Calculated properties

compound, symmetry, case, functional, result
InPt4Eu, "F-43m, cubic", "(1 1 0) slab, top layer a half-occupied layer of Pt, then EuPt2In", r²SCAN, change in distance of the outermost Pt atoms from the slab midplane on relaxation -0.15 Å
chalcopyrite CdGeAs2, I-42d, "(110) surface, ending in As over CdGe", r²SCAN+rVV10, change in distance of the outermost As atoms from the slab midplane on relaxation 0.38 Å
Ba6Ga5N, R-3c, "(10-11) surface, ending in half a plane of N over Ga", r²SCAN, change in distance of the outermost N atoms from the slab midplane on relaxation -0.14 Å
calcium-intercalated graphite (CaC6), -, "(0001) slab, top layer a half-occupied layer of Ca, then 6 C", r²SCAN, change in distance of the outermost Ca atoms from the slab midplane on relaxation -0.03 Å
IrYSi2, "Immm, orthorhombic", "(1 0 0) slab, top layer IrYSi2, then IrYSi2", r²SCAN, change in distance of the outermost Si atoms from the slab midplane on relaxation 0.10 Å; change in distance of the outermost Ir atoms from the slab midplane on relaxation -0.12 Å
NiGe2, Cmce, "(110) surface, ending in Ge over Ni", r²SCAN, change in distance of the outermost Ge atoms from the slab midplane on relaxation 0.06 Å
FeBa2O4, "P21/c, monoclinic", "(0 1 0) slab, top layer BaO, then BaO", r²SCAN+U, change in distance of the outermost O atoms from the slab midplane on relaxation -0.17 Å; change in distance of the outermost Ba atoms from the slab midplane on relaxation -0.21 Å
alumotantite (aluminium tantalate), -, "(1 1 0) slab, top layer O, then Al", r²SCAN, change in distance of the outermost O atoms from the slab midplane on relaxation 0.28 Å